DFT results

Calculations on boron nitride (BN) (F-43m, cubic) (-1% biaxial strain in the (001) plane) with SevenNet-l3i5 (machine-learned potential) yield an energy relative to the unstrained cell of 2.699 meV/atom and a mean in-plane stress, positive in tension of -7.382 GPa.
Calculations on B2 ruthenium monoaluminide (+4.5% shear strain between [110] and [001]) with PET-OMat-S (machine-learned potential) yield an energy relative to the unstrained cell of 10.75 meV/atom and a shear stress of 5.593 GPa.
Calculations on lead(II) titanate (PbTiO3) (P4mm, tetragonal) (+3% biaxial strain in the (001) plane, other dimensions held) with PET-OMAD-S (machine-learned potential) yield an energy relative to the unstrained cell of 21.02 meV/atom and a mean in-plane stress, positive in tension of 8.190 GPa.
Calculations on ordered Sc0.5In0.5N (P4/mmm, tetragonal) (+1.8% shear strain between [001] and [110]) with LDA yield an energy relative to the unstrained cell of 1.574 meV/atom and a shear stress of 2.396 GPa.
With r2SCAN, we obtain for cubic barium zirconium oxide (-0.8% uniaxial strain along [110]) an energy relative to the unstrained cell of 0.855 meV/atom and a uniaxial stress, positive in tension of -1.977 GPa.
Calculations on rutile-type ruthenia (+1% uniaxial strain along [110]) with PET-OMat-S (machine-learned potential) yield an energy relative to the unstrained cell of 1.277 meV/atom and a uniaxial stress, positive in tension of 3.875 GPa.
With MACE-MPA-0 (machine-learned potential), we obtain for ZnWO4 (P2/c) (+1.5% uniaxial strain along [100]) an energy relative to the unstrained cell of 1.072 meV/atom and a uniaxial stress, positive in tension of 1.977 GPa.
With PET-OMat-S (machine-learned potential), we obtain for sinoite (disilicon dinitride oxide) (+2% uniaxial strain along [010]) an energy relative to the unstrained cell of 3.245 meV/atom and a uniaxial stress, positive in tension of 4.321 GPa.
With PBEsol, we obtain for ZnKAs (P63/mmc, hexagonal) (+1.5% uniaxial strain along [0001], other dimensions held) an energy relative to the unstrained cell of 0.611 meV/atom and a uniaxial stress, positive in tension of 0.610 GPa.
With rigid-ion Morse (force field), we obtain for ordered Mg0.5Zn0.5O (P3m1, trigonal) (-1.5% biaxial strain in the (0001) plane) an energy relative to the unstrained cell of 2.742 meV/atom and a mean in-plane stress, positive in tension of -2.582 GPa.
Calculations on epsilon-hafnium(II) hydride (I4/mmm, tetragonal) (-0.8% biaxial strain in the (001) plane) with PET-MAD-S 1.6 (machine-learned potential) (remark: doubtful: it relaxed to a cell whose proportions differ from the given one's by over 8%) yield an energy relative to the unstrained cell of 0.239 meV/atom and a mean in-plane stress, positive in tension of -0.421 GPa.
Calculations on ordered Si0.5Sn0.5 (P-6m2, hexagonal) (-1.6% biaxial strain in the (0001) plane) with GFN1-xTB (tight binding) yield an energy relative to the unstrained cell of 4.414 meV/atom and a mean in-plane stress, positive in tension of -1.661 GPa.
Calculations on a nanosheet of chromium phosphorus tetrasulfide (CrPS4) (+1% biaxial strain in its plane) with PET-OMat-S (machine-learned potential) yield an energy relative to the unstrained cell of 1.346 meV/atom and a mean in-plane stress, positive in tension of 0.637 N/m.
With RPBE, we obtain for ScGaN2 (R-3m) (+1% biaxial strain in the (0001) plane) an energy relative to the unstrained cell of 2.886 meV/atom and a mean in-plane stress, positive in tension of 4.391 GPa.
With r2SCAN, we obtain for CaCu2O4 (I41/a) (-1.5% biaxial strain in the (001) plane) an energy relative to the unstrained cell of 3.756 meV/atom and a mean in-plane stress, positive in tension of -3.366 GPa.
Calculations on MgAl2O4 spinel (Fd-3m) (-3% uniaxial strain along [001]) with rigid-ion Morse (force field) yield an energy relative to the unstrained cell of 3.050 meV/atom and a uniaxial stress, positive in tension of -3.304 GPa.
With PET-MAD-S 1.6 (machine-learned potential), we obtain for rocksalt scandium monosulphide (+2.25% uniaxial strain along [110], other dimensions held) an energy relative to the unstrained cell of 4.704 meV/atom and a uniaxial stress, positive in tension of 3.687 GPa.
With WC, we obtain for cubic LaAlO3 (Pm-3m) (+3% uniaxial strain along [001]) an energy relative to the unstrained cell of 8.041 meV/atom and a uniaxial stress, positive in tension of 7.819 GPa.
With PBEsol, we obtain for AlLiSi (F-43m, cubic) (-1% biaxial strain in the (110) plane) an energy relative to the unstrained cell of 1.669 meV/atom and a mean in-plane stress, positive in tension of -1.607 GPa.
Calculations on GeSn2N4 (P21/m, monoclinic) (+1% biaxial strain in the (001) plane) with PET-OMat-S (machine-learned potential) yield an energy relative to the unstrained cell of 1.833 meV/atom and a mean in-plane stress, positive in tension of 1.898 GPa.
Calculations on 2H-carborundum (P63mc, hexagonal) (+1.6% biaxial strain in the (11-20) plane, other dimensions held) with r²SCAN+D4 yield an energy relative to the unstrained cell of 9.336 meV/atom and a mean in-plane stress, positive in tension of 9.193 GPa.
With SevenNet-0 (machine-learned potential), we obtain for Al2ScN3 (I-4m2, tetragonal) (-1.5% uniaxial strain along [110], other dimensions held) an energy relative to the unstrained cell of 2.003 meV/atom and a uniaxial stress, positive in tension of -3.599 GPa.
With PBE, we obtain for wurtzite Si0.5Ge0.5 (+3.6% biaxial strain in the (0001) plane, other dimensions held) an energy relative to the unstrained cell of 31.71 meV/atom and a mean in-plane stress, positive in tension of 5.800 GPa.
With PET-OMat-S (machine-learned potential), we obtain for Li2TaNbO6 (R3) (+2.25% biaxial strain in the (0001) plane) an energy relative to the unstrained cell of 6.883 meV/atom and a mean in-plane stress, positive in tension of 4.237 GPa.
Calculations on ordered GeS0.5Se1.5 (C2, monoclinic) (-2.4% biaxial strain in the (001) plane) with SevenNet-0 (machine-learned potential) yield an energy relative to the unstrained cell of 2.916 meV/atom and a mean in-plane stress, positive in tension of -0.701 GPa.
Calculations on tetragonal perovskite potassium metaniobate (+0.8% uniaxial strain along [100]) with CHGNet 0.3.0+D3(BJ) (machine-learned potential) yield an energy relative to the unstrained cell of 0.612 meV/atom and a uniaxial stress, positive in tension of 1.858 GPa.
With PBEsol, we obtain for ordered Mg0.5Cd0.5S (P3m1, trigonal) (+3% uniaxial strain along [0001]) an energy relative to the unstrained cell of 4.064 meV/atom and a uniaxial stress, positive in tension of 1.999 GPa.
Calculations on rock-salt PbSe (Fm-3m) (+1.5% uniaxial strain along [001]) with GFN1-xTB (tight binding) yield an energy relative to the unstrained cell of 5.015 meV/atom and a uniaxial stress, positive in tension of 4.012 GPa.
Calculations on zinc-blende GaSb (F-43m) (+0.75% uniaxial strain along [111]) with r2SCAN yield an energy relative to the unstrained cell of 0.428 meV/atom and a uniaxial stress, positive in tension of 0.717 GPa.
With PET-OMat-S (machine-learned potential), we obtain for Li2CuSb (F-43m) (-2% uniaxial strain along [111]) an energy relative to the unstrained cell of 2.480 meV/atom and a uniaxial stress, positive in tension of -2.579 GPa.
Calculations on Li2CN2 (I4/mmm) (+3.6% shear strain between [100] and [001]) with LDA yield an energy relative to the unstrained cell of 0.210 meV/atom and a shear stress of 0.166 GPa.
Calculations on CdAs2 (I4122) (-0.8% biaxial strain in the (001) plane) with PBEsol yield an energy relative to the unstrained cell of 0.735 meV/atom and a mean in-plane stress, positive in tension of -0.482 GPa.